Hf2V2C3 [C2/m] by DFT (r2SCAN) -> net spin moment 0.00 μB per atom
KVWO6 [Cc] by DFT (r2SCAN) -> net spin moment 0.00 μB per atom
pyrite-type magnesium ditelluride by DFT (r2SCAN) -> net spin moment 0.00 μB per atom
BaMgMnBi2 [P4/nmm] by DFT (r2SCAN) -> net spin moment 0.00 μB per atom
NaCu3O4 [P4/mmm] by DFT (r2SCAN) -> net spin moment 0.00 μB per atom
BaAuGe [P63/mmc] by DFT (r2SCAN) (remark: the magnetic order is undecided) -> net spin moment 0.05 μB per atom
LaTh2H6 [I4/mmm] by r2SCAN+rVV10 -> net spin moment 0.00 μB per atom
In2TeSe2 [Cc] by r2SCAN+rVV10 -> net spin moment 0.00 μB per atom
C4H10TeS2Br4 [P1] by r2SCAN+D4 -> net spin moment 0.00 μB per atom
VF2 [P42/mnm] by DFT (r2SCAN) -> net spin moment 1.00 μB per atom
ScNi2Sn [Fm-3m], on the lattice of ScPd2Sn by DFT (LDA) -> net spin moment 0.00 μB per atom
PdTl [P6/mmm] by DFT (r2SCAN) -> net spin moment 0.00 μB per atom
YSc3Ge2C [I4mm] by DFT (r2SCAN) -> net spin moment 0.00 μB per atom
RbBa3Bi4O12 [R32] by DFT (r2SCAN) -> net spin moment 0.00 μB per atom
silver tetrachloroaurate [I4/mcm] by DFT-PBE -> net spin moment 0.00 μB per atom
thallium fluoride [P4/nmm] by r2SCAN+rVV10 -> net spin moment 0.00 μB per atom
TbAu2Ga7 [I4/mmm] by DFT (r2SCAN) (remark: 4f moments left out) -> net spin moment 0.00 μB per atom
BaZn2Ga2N4 [Cm] by r2SCANh -> net spin moment 0.00 μB per atom
NaMoO2 [R-3m] by r2SCAN+rVV10 -> net spin moment 0.00 μB per atom
TlCa2SbTe4 [P21/m] by r2SCAN+rVV10 -> net spin moment 0.00 μB per atom
Li5Sb4 [I4/mmm] by r2SCAN+rVV10 -> net spin moment 0.00 μB per atom
FeCrSiO5 [C2/c] by PBE+U -> net spin moment 0.00 μB per atom
pyroxene CaZnGe2O6 by hybrid DFT (HSE06) -> net spin moment 0.00 μB per atom
hafnium disulfide [P63mc] by r2SCAN+rVV10 -> net spin moment 0.00 μB per atom
YScB4 [P6/mmm] by DFT (r2SCAN) -> net spin moment 0.00 μB per atom
La2Ni15Rh2 [R-3m] by DFT (r2SCAN) -> net spin moment 0.50 μB per atom
LaSnSbO6 [P312] by hybrid DFT (HSE06) -> net spin moment 0.00 μB per atom
Y2RhPt4Si3 [Ibam] by DFT (r2SCAN) -> net spin moment 0.00 μB per atom
FeOsO4 [P21/c] by r2SCAN+U -> net spin moment 0.00 μB per atom
TmCd3 [Cmcm] by DFT (r2SCAN) (remark: 4f moments left out) -> net spin moment 0.00 μB per atom
Sc2OsIr [Fm-3m] by DFT (r2SCAN) -> net spin moment 0.00 μB per atom
PaOBrF2 [C2/m] by r2SCAN+rVV10 -> net spin moment 0.00 μB per atom